La3Se4 (I-43d) | r²SCAN | conventional cell volume (Z = 4) 754.6 Å³
B2 ZrPd (Pm-3m) | r²SCAN | unit cell volume 37.22 Å³ | number of formula units Z 1
D022 tantalum trialuminide | HISS | cell volume V 124.3 Å³ | number of atoms in the cell 8
As2 Cd2 Sr1 (P-3m1, no. 164) | SevenNet-0 (machine-learned potential) | cell volume 133.5 Å³ | number of atoms in the cell 5 | volume per atom 26.70 Å³
scheelite-type calcium tungstate | r²SCAN | volume of the unit cell 311.8 Å³ | number of formula units Z 4
defect pyrochlore potassium tantalate | HSE | cell volume 1182 Å³ | number of atoms in the cell 80 | volume per atom 14.77 Å³
Ca3As2 (R-3c) | r²SCAN | unit cell volume (hexagonal axes) 932.7 Å³ | number of formula units Z 6 | volume per atom 31.09 Å³
Se1 Si1 Ti1 (P4/nmm, no. 129) | r²SCAN | unit cell volume 103.0 Å³ | number of atoms in the cell 6
Cd2 O1 Te3 Zn2 (C2, no. 5) | MACE-MPA-0 (machine-learned potential) | conventional cell volume (16 atoms) 428.4 Å³
B7 Bi3 P2 Sb2 (R3m, no. 160) | GGA-PBEsol | volume of the conventional unit cell (hexagonal axes) 712.5 Å³ | number of atoms in the cell 42 | volume per atom 16.96 Å³
chalcostibite copper antimony disulfide (Pnma, no. 62) | r2SCANh | volume of the unit cell (16 atoms) 335.5 Å³
WCr4Al (F-43m) | GGA-PBEsol | unit cell volume (24 atoms) 299.6 Å³
Cl6 Mg1 Sr1 Tl2 (R-3, no. 148) | r2SCAN+rVV10+SOC | unit cell volume (hexagonal axes) 840.9 Å³ | number of atoms in the cell 30
Cr1 Rh1 V4 (Cmmm, no. 65) | r²SCAN | volume of the conventional unit cell (Z = 8) 623.0 Å³ | volume per atom 12.98 Å³
CuGaS2 (R-3m) | r²SCAN | conventional cell volume (hexagonal axes) 231.0 Å³ | number of atoms in the cell 12
Bi2 Ca2 Se5 (P-3m1, no. 164) | rev-vdW-DF2 | volume of the conventional unit cell (9 atoms) 250.0 Å³